Simulation summary

r2SCAN+rVV10 gives gamma-GaSe (R3m) a cell volume (hexagonal axes, Z = 6) of 294.2 Å³.
PBEsol predicts that TiMo3CN3 (Pm-3m) has a volume of the conventional unit cell (8 atoms) of 78.42 Å³ and a volume per atom of 9.802 Å³.
r2SCAN+rVV10 gives Bi2TeSe5 (I4/mmm) a unit cell volume of 479.8 Å³ and a number of atoms in the cell of 16.
SevenNet-l3i5+D3(BJ) (machine-learned potential) predicts that Sc2Te2O6ClF (Pm) has a conventional cell volume of 201.5 Å³ and a number of formula units Z of 1.
LAK gives ZrN (zirconium mononitride) (P-6m2) a cell volume V of 25.41 Å³, a number of formula units Z of 1 and a volume per atom of 12.71 Å³.
PET-MAD-S 1.6 (machine-learned potential) gives beta-gallium(III) nitride a unit cell volume of 90.97 Å³ and a number of formula units Z of 4.
r2SCAN predicts that Mg2InC (P63/mmc) has a conventional cell volume (8 atoms) of 149.5 Å³.
r2SCAN predicts that CoRh6Ir5 (Immm) has a conventional cell volume of 329.5 Å³ and a number of formula units Z of 2.
MACE-MPA-0 (machine-learned potential) predicts that BaCuAlSi2 (I-4m2) has a cell volume V of 201.6 Å³, a number of formula units Z of 2 and a volume per atom of 20.16 Å³.
GFN1-xTB (tight binding) predicts that cooperite (platinum monosulfide) (remark: doubtful: it relaxed to a cell whose proportions differ from the given one's by over 8%) has a unit cell volume (Z = 2) of 74.54 Å³.
r2SCAN+U predicts that Mg2AlCr3O8 (R-3m) has a unit-cell volume (hexagonal axes, Z = 3) of 426.3 Å³.
HSE06 gives SrCaSSe (R3m) a cell volume V (hexagonal axes) of 322.5 Å³ and a number of formula units Z of 3.
r2SCAN predicts that Ni6IrPd (Fm-3m) has a cell volume V (Z = 4) of 375.7 Å³ and a volume per atom of 11.74 Å³.
r2SCAN+SOC predicts that Cs2Sb2STe2Se (P1) has a unit cell volume of 347.3 Å³, a number of formula units Z of 1 and a volume per atom of 43.41 Å³.
PBEsol+D3(BJ) predicts that B2 AuMg (Pm-3m) has a unit cell volume of 32.92 Å³ and a number of atoms in the cell of 2.
HISS+SOC predicts that AlB3N3As (R3m) has a unit cell volume (hexagonal axes, Z = 3) of 209.8 Å³.
MACE-MPA-0 (machine-learned potential) gives Rb5AgO2Te (P4/mmm) a unit cell volume of 313.3 Å³ and a number of atoms in the cell of 9.
r2SCAN gives Ti2MoFe6 (I41/amd) a unit cell volume (Z = 4) of 473.0 Å³.
PBEsol gives SrLa2HfO6 (R-3) a unit-cell volume (hexagonal axes) of 468.6 Å³ and a number of formula units Z of 3.
rMS-RPBEl gives Ta2Ti2WRu3 (P4mm) a conventional cell volume of 123.5 Å³, a number of atoms in the cell of 8 and a volume per atom of 15.44 Å³.
PBEsol predicts that ScGaN2 (P4/mmm) has a conventional cell volume of 41.84 Å³ and a number of atoms in the cell of 4.
PET-MAD-S 1.6 (machine-learned potential) predicts that GaAl2P3 (Cmc21) has a volume of the conventional unit cell of 491.7 Å³ and a number of atoms in the cell of 24.
r2SCAN predicts that Cd2NF (I41/amd) has a volume of the conventional unit cell of 233.3 Å³ and a number of formula units Z of 4.
PET-OMat-S (machine-learned potential) gives Pd3Co (P63/mmc) a volume of the unit cell of 115.4 Å³ and a number of atoms in the cell of 8.